PBEsol+DMFT predicts that a (100)-oriented LaPtRhGe2 surface (space group No. 129) (film 4.3 angstroms in thickness) has an electronic heat capacity coefficient γ of 11.810 mJ/(mol K²).
PBEsol+DMFT gives AgCu4CoSn2 (space group No. 25) (-2% biaxial strain parallel to (010)) an electronic heat capacity coefficient γ of 24.120 mJ/(mol K²).
PBEsol+DMFT predicts that Ti3AuN (space group No. 194) has an electronic heat capacity coefficient γ of 16.435 mJ/(mol K²).
PBEsol+DMFT predicts that Ta2CrFe (space group Fm-3m) has an electronic heat capacity coefficient γ of 5.324 mJ/(mol K²).
PBEsol+DMFT gives Co4ZnGaN2 (space group No. 187) an electronic heat capacity coefficient γ of 13.312 mJ/(mol K²).
PBEsol+DMFT gives VMoN (space group No. 74) an electronic heat capacity coefficient γ of 4.395 mJ/(mol K²).
PBEsol+DMFT gives Ni2CuAg5Al2 (space group No. 6) an electronic heat capacity coefficient γ of 25.97 mJ/(mol K²).
PBEsol+DMFT gives TaIrRhAl (space group R3m) an electronic heat capacity coefficient γ of 6.104 mJ/(mol K²).
PBEsol+DMFT predicts that Fe3Ir3Co8 (space group Cmmm) has an electronic heat capacity coefficient γ of 139.48 mJ/(mol K²).
PBEsol+DMFT predicts that fct PtCo (remark: not the ground state) has an electronic heat capacity coefficient γ of 34.38 mJ/(mol K²).
PBEsol+DMFT predicts that HfNi2Si2 (space group No. 139) has an electronic heat capacity coefficient γ of 5.815 mJ/(mol K²).
PBEsol+DMFT gives VReAs (space group No. 129) an electronic heat capacity coefficient γ of 5.514 mJ/(mol K²).